Calculated properties

Within r2SCAN, Pd1 Pt5 (space group Cmmm, No. 65) is found to have an elastic constant (C11) of 410 GPa, an elastic constant (C12) of 116 GPa, an elastic constant (C13) of 185 GPa, an elastic constant (C22) of 405 GPa, an elastic constant (C23) of 184 GPa and an elastic constant (C33) of 475 GPa.
BaGa4Al3 (space group P4/mmm) was studied in r2SCAN, where its elastic constant (C11) equals 91.4 GPa, its elastic constant (C12) equals 48.4 GPa, its elastic constant (C13) equals 28.9 GPa, its elastic constant (C33) equals 133 GPa, its elastic constant (C44) equals 49.4 GPa and its elastic constant (C66) equals 23.7 GPa.
Ni2 Se3 Sn1 (space group P3̄m1, No. 164) was studied in r2SCAN, where its elastic constant (C11) equals 116 GPa, its elastic constant (C12) equals 39.2 GPa, its elastic constant (C13) equals 42.1 GPa, its elastic constant (C33) equals 80.4 GPa, its elastic constant (C44) equals 36.7 GPa and its elastic constant (C14) equals 12.1 GPa.
ThSiO4 (space group P21/c) was studied in r2SCAN, where its elastic constant (C46) equals -14.2 GPa.
Within r2SCAN+rVV10, CH₆N₆O₅ (space group P1̄, No. 2) is found to have an elastic constant (C24) of 5.0 GPa, an elastic constant (C25) of 1.7 GPa, an elastic constant (C26) of 2.1 GPa, an elastic constant (C34) of -0.2 GPa, an elastic constant (C35) of -0.7 GPa and an elastic constant (C36) of -2.7 GPa.
Cl1 Cs1 O2 (space group Cmcm, No. 63) was studied in r2SCAN, where its elastic constant (C44) equals 8.0 GPa, its elastic constant (C55) equals 5.2 GPa and its elastic constant (C66) equals 8.5 GPa.
C₁₀H₁₁CoNO₈ (space group P2₁, No. 4) was studied in r2SCAN+rVV10, where its elastic constant (C44) equals 24.3 GPa, its elastic constant (C55) equals 25.8 GPa, its elastic constant (C66) equals 19.8 GPa, its elastic constant (C15) equals 16.5 GPa, its elastic constant (C25) equals 0.9 GPa and its elastic constant (C35) equals 22.7 GPa.
Within r2SCAN, CoAuSe2 (space group R-3m) is found to have an elastic constant (C11) of 136 GPa, an elastic constant (C12) of 44.3 GPa, an elastic constant (C13) of 59.4 GPa, an elastic constant (C33) of 308 GPa, an elastic constant (C44) of 15.9 GPa and an elastic constant (C14) of 0.4 GPa.
Within r2SCAN+rVV10, thallium selenoiodide (Tl₆SeI₄) (space group P4/mnc, No. 128) is found to have an elastic constant (C11) of 27.3 GPa, an elastic constant (C12) of 10.0 GPa, an elastic constant (C13) of 9.4 GPa, an elastic constant (C33) of 34.1 GPa, an elastic constant (C44) of 11.1 GPa and an elastic constant (C66) of 11.9 GPa.
Ba1 O6 Rh1 Sb1 (space group P312, No. 149) was studied in r2SCAN and HSE06, where its elastic constant (C11) equals 197 GPa, its elastic constant (C12) equals 105 GPa, its elastic constant (C13) equals 53.1 GPa, its elastic constant (C33) equals 104 GPa, its elastic constant (C44) equals 32.5 GPa and its elastic constant (C15) equals 15.6 GPa.
Ir4 Ta3 V1 (space group P2/m, No. 10) was studied in r2SCAN, where its elastic constant (C44) equals 94.8 GPa, its elastic constant (C55) equals 138 GPa, its elastic constant (C66) equals 119 GPa, its elastic constant (C15) equals 1.5 GPa, its elastic constant (C25) equals 33.8 GPa and its elastic constant (C35) equals -4.6 GPa.
Within r2SCAN+rVV10, C15H10F2O (space group P-1) is found to have an elastic constant (C45) of 0.7 GPa, an elastic constant (C46) of -0.5 GPa and an elastic constant (C56) of 0.3 GPa.